[r2SCAN+rVV10] Zr2RhIrBi2 in P-4m2: unit cell volume (6 atoms) = 131.3 Å³, volume per atom = 21.88 Å³
[DFT (r2SCAN)] HCoO2 in Pnnm: unit cell volume = 54.17 Å³, number of formula units Z = 2
[DFT (PBEsol)] CaMnSi in P4/nmm: unit cell volume (6 atoms) = 114.6 Å³
[r2SCAN+rVV10] rock-salt RbI: unit cell volume = 389.5 Å³, number of formula units Z = 4
[DFT (r2SCAN)] ZrTcO4 in I41md: unit cell volume (24 atoms) = 287.3 Å³
[DFT-LDA] Ta2WGe2 in P4/mbm: unit cell volume = 155.1 Å³, number of formula units Z = 2
[DFT (r2SCAN)] CaCu6As4 in I4/mmm: unit cell volume = 357.3 Å³, number of atoms in the cell = 22
[DFT (r2SCAN)] KNiSn2O6 in C2/m: unit cell volume = 635.2 Å³, number of formula units Z = 4